{"compound": "EuGa2O4", "space_group": "C2221", "method": "r2SCAN+rVV10", "cell volume [Å³]": 406.6, "number of formula units Z": 4}
{"compound": "F7 Sr1 Ta1", "space_group": "P2₁/m", "method": "r²SCAN", "cell volume (Z = 2) [Å³]": 235.6}
{"compound": "Fe2 Pd1 Se3", "space_group": "Cmme", "method": "r2SCAN+rVV10", "cell volume (24 atoms) [Å³]": 497.3}
{"compound": "As2 Ca2 Hg1 Zn1", "space_group": "Cm", "method": "PET-MAD-S 1.6+D3(BJ) (machine-learned potential)", "cell volume (12 atoms) [Å³]": 283.8}
{"compound": "Co1 Hf3 S1 Se1 Ti3", "space_group": "P6̄", "method": "SG4", "cell volume (9 atoms) [Å³]": 143.0, "volume per atom [Å³]": 15.89}
{"compound": "Ge2 Mg2 O7 Zn1", "space_group": "P4̄2₁m", "method": "r²SCAN", "cell volume [Å³]": 300.0, "number of atoms in the cell": 24, "volume per atom [Å³]": 12.50}
{"compound": "S2 Sb2 Se1", "space_group": "R3̄m", "method": "r2SCAN+D3(BJ)", "cell volume (hexagonal axes) [Å³]": 378.0, "number of formula units Z": 3}
{"compound": "hafnium monosulfide", "space_group": "P4/nmm", "method": "r²SCAN", "cell volume [Å³]": 70.16, "number of atoms in the cell": 4, "volume per atom [Å³]": 17.54}
{"compound": "Ba1 P3 Rh5", "space_group": "P4/nmm", "method": "r²SCAN", "cell volume [Å³]": 325.8, "number of formula units Z": 2}
{"compound": "N3 Nb1 Ta2", "space_group": "P6̄2m", "method": "PET-MAD-S 1.6 (machine-learned potential)", "cell volume [Å³]": 129.5, "number of atoms in the cell": 12}
{"compound": "SnTe2", "space_group": "R-3m", "method": "HSE06+D3(BJ)", "cell volume (hexagonal axes) [Å³]": 264.2, "number of atoms in the cell": 9}
{"compound": "Mo1 N2 Ta1", "space_group": "Imm2", "method": "PET-OMat-S (machine-learned potential)", "cell volume [Å³]": 84.44, "number of formula units Z": 2, "volume per atom [Å³]": 10.56}